Simulation summary

Calculations on SiNF (Pmn2₁, no. 31) with r2SCAN+rVV10 and r2SCAN yield a Raman shift Δν̃ of the most intense peak of 328 1/cm, a % of total integrated Raman intensity in the dominant peak of 50, a scattering efficiency per unit path length and solid angle of the strongest Raman peak of 37 ×10⁻⁹ per cm per sr, a spectrally integrated Raman efficiency (all bands) of 73 ×10⁻⁹ per cm per sr and a Tr(ε∞)/3 of 2.84.
Calculations on magnesium aluminum oxide spinel with DFT-r2SCAN yield a Raman shift Δν̃ of the most intense peak of 409 1/cm, a % of total integrated Raman intensity in the dominant peak of 72, a scattering efficiency per unit path length and solid angle of the strongest Raman peak of 13 ×10⁻⁹ per cm per sr and a Tr(ε∞)/3 of 2.90. Experimentally, MgAl2O4 (Fd-3m) has an electronic permittivity of 3 (square of refractive index).